Calculated properties

1. GaCu2Sc2 in P4/mbm: r²SCAN G-modulus 43.6 GPa, Young modulus 114 GPa, Poisson's ratio 0.31, density 5.68 g/cc, bulk modulus 97.9 GPa, universal anisotropy index A^U 0.86
2. Na2Te2O5 (sodium ditellurite) in C2/c: r²SCAN G-modulus 19.9 GPa, Young modulus 50.1 GPa, Poisson's ratio 0.26, density 4.63 g/cc, bulk modulus 32.8 GPa, universal anisotropy index A^U 0.84; vs measured: Na2Te2O5 (amorphous): density 4.2 g/cm³
3. Bi3SbS6 in R-3m: r2SCAN+rVV10 G-modulus 21 GPa, Young modulus 54 GPa
4. B2 CdY: r²SCAN G-modulus 31.3 GPa, Young modulus 80.3 GPa, Poisson's ratio 0.28, density 6.40 g/cc, bulk modulus 61.6 GPa, universal anisotropy index A^U 1.4
5. Y2AsO8P in I-4m2: r²SCAN G-modulus 61 GPa, Young modulus 160 GPa
6. Rh4Cu3 in I4/mmm: r²SCAN G-modulus 92.3 GPa, Young modulus 242 GPa, Poisson's ratio 0.31, density 11.1 g/cc, bulk modulus 213 GPa
7. MgTi3N4 in I4/mmm: r2SCAN+rVV10 G-modulus 210 GPa, Young modulus 501 GPa
8. TaLi2O3 in Fddd: r²SCAN G-modulus 72.7 GPa, Young modulus 182 GPa, Poisson's ratio 0.25, density 7.05 g/cc, bulk modulus 118 GPa, universal anisotropy index A^U 1.0